Calculated properties

Formula & Space group & Case & Method & E_form [eV/atom] \\
\hline
NdNi2SbO6 & C2/m & - & r2SCAN+U+rVV10 & -1.78 \\
LiLa2NbO6 & P21/c & no spin & r2SCAN+U & -3.41 \\
KNaLiAg3P2 & R3m & - & DFT (PBEsol) & -0.28 \\
Y2Hf4C3N3 & P2/c & 2/2 superlattice & DFT (r2SCAN) & -1.55 \\
LaYMn2Al6 & Fm-3m & - & PET-OMat-S (machine-learned potential) & -0.30 \\
Mg2SiSe4 & I-42m & - & r2SCAN+SOC & -1.05 \\
Sc4As2S3 & P-1 & - & r2SCAN+rVV10 & -1.91 \\
Tm4N3S & R-3m & - & hybrid DFT (HSE06) & -1.97 \\
Cs2Li4BrCl5 & I-42m & - & DFT (PBEsol) & -1.87 \\
Cs2KNiBr6 & P-3m1 & - & r2SCAN+U+rVV10 & -1.35 \\
MgNiGe3 & Cmmm & - & DFT (r2SCAN) & -0.09 \\
half-Heusler lithium magnesium nitride & - & - & hybrid DFT (HSE06) & -0.67 \\